Within DFT-r2SCAN, B4CaIr4 [P42/nmc] is found to have an interband ε2 (3 eV) of 16 and an interband ε2 (5 eV) of 7.5.
Al8Cu4Zr [I4/mmm] was studied in DFT-r2SCAN, where its interband ε2 (3 eV) equals 26 and its interband ε2 (5 eV) equals 7.3.
Within DFT-r2SCAN, CuS2Se3Y6 [C2/m] is found to have an interband ε2 (0.5 eV) of 34, an interband ε2 (0.75 eV) of 34, an interband ε2 (1 eV) of 29, an interband ε2 (1.25 eV) of 21, an interband ε2 (1.5 eV) of 13 and an interband ε2 (2 eV) of 7.0.
Within DFT-r2SCAN, Ru5ScZr4 [P4/mmm] is found to have an interband ε2 (0.5 eV) of 29, an interband ε2 (0.75 eV) of 23, an interband ε2 (1 eV) of 20, an interband ε2 (1.25 eV) of 24, an interband ε2 (1.5 eV) of 28 and an interband ε2 (2 eV) of 22.
Within DFT-r2SCAN, ordered Rh2As0.5P0.5 [R-3m] is found to have an interband ε2 (3 eV) of 8.2 and an interband ε2 (5 eV) of 11.
Sn4SbSeS2 [P2/m] was studied in r2SCAN+rVV10, where its interband ε2 (0.5 eV) equals 28, its interband ε2 (0.75 eV) equals 12, its interband ε2 (1 eV) equals 12, its interband ε2 (1.25 eV) equals 16, its interband ε2 (1.5 eV) equals 31 and its interband ε2 (2 eV) equals 41.
AgGe2Sc2 [P4/mbm] was studied in DFT-r2SCAN, where its interband ε2 (3 eV) equals 11 and its interband ε2 (5 eV) equals 9.4.
ScNb2C3 [Pnma] was studied in DFT-r2SCAN, where its interband ε2 (3 eV) equals 15 and its interband ε2 (5 eV) equals 11.
Within DFT-r2SCAN, LaPt3Si [I4mm] is found to have an interband ε2 (0.5 eV) of 46, an interband ε2 (0.75 eV) of 37, an interband ε2 (1 eV) of 39, an interband ε2 (1.25 eV) of 39, an interband ε2 (1.5 eV) of 26 and an interband ε2 (2 eV) of 18.
Within DFT-r2SCAN, Sc2Pt4Ga3 [C2/m] is found to have an interband ε2 (3 eV) of 11 and an interband ε2 (5 eV) of 9.5.
AgBa2Sn7 [P-4m2] was studied in DFT-r2SCAN, where its interband ε2 (3 eV) equals 16 and its interband ε2 (5 eV) equals 5.2.
IrRhZr2 [Cmcm] was studied in DFT-r2SCAN, where its interband ε2 (0.5 eV) equals 42, its interband ε2 (0.75 eV) equals 34, its interband ε2 (1 eV) equals 37, its interband ε2 (1.25 eV) equals 34, its interband ε2 (1.5 eV) equals 27 and its interband ε2 (2 eV) equals 21.